Computed values

r²SCAN with HSE06 band edges predicts that a Cl_{O} center in La2Zr2O7 (C2/m, No. 12) (Wyckoff site 2c, atomic coordinates 0, 0, 0.5) has an E(+1/0) - E_VBM of 4.73 eV, an E_CBM - E(+1/0) of 0.91 eV, an E(0/-1) - E_VBM of 5.01 eV and an E_CBM - E(0/-1) of 0.62 eV.
r²SCAN with HSE06 band edges predicts that an Y_{i} center in La3YO6 (R-3, No. 148) (remark: further charges may be stable) has an E(+3/+2) - E_VBM of 3.99 eV and an E_CBM - E(+3/+2) of 1.40 eV.
DD-RSH-CAM predicts that a F_{O} center in C-type Dy2O3 (remark: further charges may be stable; 4f levels left out) has an E(+1/0) - E_VBM of 6.00 eV, an E_CBM - E(+1/0) of 0.91 eV, an E(0/-1) - E_VBM of 6.65 eV and an E_CBM - E(0/-1) of 0.26 eV.
DD-RSH-CAM predicts that a V_{Te} center in BaP4Te2 (Pnma, No. 62) (Wyckoff site 4c, atomic coordinates 0.44, 0.25, 0.44) has an E(+1/0) - E_VBM of 0.23 eV, an E_CBM - E(+1/0) of 1.49 eV, an E(0/-2) - E_VBM of 1.41 eV and an E_CBM - E(0/-2) of 0.31 eV.
HSE gives a F_{Se} center in LiTbSe2 (R-3m, No. 166) (remark: further charges may be stable; 4f levels left out) an E(+1/0) - E_VBM of 2.29 eV and an E_CBM - E(+1/0) of 0.01 eV.
HSE predicts that a vacancy of Sb next to interstitial H in zinc-blende GaSb (F-43m) (remark: v_Sb–H_i(-1) can rearrange into a lower defect; v_Sb–H_i can rearrange into a lower defect) has an E(0/-1) - E_VBM of 0.69 eV and an E_CBM - E(0/-1) of 0.07 eV.
DD-RSH-CAM predicts that Mg on Y's site in YBiSe3 (P21/m) has an E(0/-1) - E_VBM of 0.01 eV and an E_CBM - E(0/-1) of 2.04 eV.
HSE predicts that a Nb_{W} center in double perovskite Ca3WO6 has an E(+1/-1) - E_VBM of 1.25 eV and an E_CBM - E(+1/-1) of 3.49 eV.
HSE predicts that F on O's site in magnesite (MgCO3) (R-3c) has an E(+1/0) - E_VBM of 4.22 eV, an E_CBM - E(+1/0) of 2.94 eV, an E(0/-1) - E_VBM of 5.17 eV and an E_CBM - E(0/-1) of 1.99 eV.
r²SCAN with HSE06 band edges gives a F_{O} center in SrO2 (C2/c, No. 15) an E(+1/0) - E_VBM of 1.08 eV, an E_CBM - E(+1/0) of 4.09 eV, an E(0/-1) - E_VBM of 1.73 eV and an E_CBM - E(0/-1) of 3.45 eV.
r²SCAN with HSE06 band edges predicts that an Al_{Mg} center in spinel Y2MgS4 (remark: further charges may be stable) has an E(+1/0) - E_VBM of 2.74 eV and an E_CBM - E(+1/0) of 0.04 eV.
HSE gives a Mg_{Tm} center in Tm6UO12 (R-3, No. 148) (remark: 4f levels left out) an E(+1/-1) - E_VBM of 1.18 eV and an E_CBM - E(+1/-1) of 2.54 eV.
r²SCAN+rVV10 with HSE06 band edges predicts that a Sn_{In} center in AgZn2InTe4 (I-42m, No. 121) has an E(+1/0) - E_VBM of 0.99 eV, an E_CBM - E(+1/0) of 0.54 eV, an E(0/-1) - E_VBM of 1.33 eV and an E_CBM - E(0/-1) of 0.20 eV.
HSE predicts that a Mg_{Al} center in MgAl2SiN4 (I-42m, No. 121) (remark: further charges may be stable) has an E(0/-1) - E_VBM of 0.78 eV and an E_CBM - E(0/-1) of 3.70 eV.
r²SCAN gives interstitial H next to interstitial O in α-Al2O3 (R-3c) an E(+2/+1) - E_VBM of 0.03 eV and an E(+1/-1) - E_VBM of 2.70 eV.
HSE gives a Mo_{Ta} center in hexagonal perovskite Ba5Ta4O15 (Wyckoff site 2c, atomic coordinates 0, 0, 0.31) an E(+1/0) - E_VBM of 3.39 eV, an E_CBM - E(+1/0) of 1.14 eV, an E(0/-1) - E_VBM of 4.22 eV and an E_CBM - E(0/-1) of 0.31 eV.
PBE0 gives P_{Si}-Al_{Si} in hafnon (HfSiO4) an E(+1/0) - E_VBM of 0.80 eV.
HSE predicts that a Ti_{i} center in sinoite (Si2ON2) has an E(+3/+2) - E_VBM of 0.68 eV, an E_CBM - E(+3/+2) of 5.91 eV, an E(+2/+1) - E_VBM of 3.72 eV, an E_CBM - E(+2/+1) of 2.87 eV, an E(+1/0) - E_VBM of 4.77 eV and an E_CBM - E(+1/0) of 1.82 eV.
r²SCAN with HSE06 band edges predicts that a V_{O} center in RbH2PO3 (P21/c, No. 14) (crystallographic site 4e, x/a = 0.33, y/b = 0.13, z/c = 0.76) (remark: further charges may be stable) has an E(+2/0) - E_VBM of 2.94 eV and an E_CBM - E(+2/0) of 5.16 eV.
r²SCAN with HSE06 band edges predicts that interstitial Y in YSeF (P21/m) has an E(0/-1) - E_VBM of 3.01 eV, an E_CBM - E(0/-1) of 0.04 eV, an E(-1/-2) - E_VBM of 3.05 eV and an E_CBM - E(-1/-2) of 0.00 eV.
r²SCAN with HSE06 band edges predicts that Si vacancy in BaSiN2 (Cmce) has an E(+4/+3) - E_VBM of 0.55 eV, an E_CBM - E(+4/+3) of 3.58 eV, an E(+1/0) - E_VBM of 1.65 eV, an E_CBM - E(+1/0) of 2.47 eV, an E(0/-3) - E_VBM of 1.73 eV and an E_CBM - E(0/-3) of 2.40 eV.
HSE predicts that N on Se's site in Ag2CdSnSe2S2 (Fmm2) has an E(0/-1) - E_VBM of 0.47 eV and an E_CBM - E(0/-1) of 0.43 eV.
PBE0 predicts that V_{La}-Si_{La} in hexagonal La2O3 (remark: the host may rearrange around Si_La–v_La(+1); Si_La–v_La can rearrange into a lower defect) has an E(+1/-2) - E_VBM of 1.74 eV.
HSE gives a Mg_{Al} center in Ba8Al10O5(BO3)12 (P-1, No. 2) (Wyckoff 2i, at 0.4 0.37 0.19 in direct coordinates) (remark: further charges may be stable) an E(0/-1) - E_VBM of 1.06 eV and an E_CBM - E(0/-1) of 5.19 eV.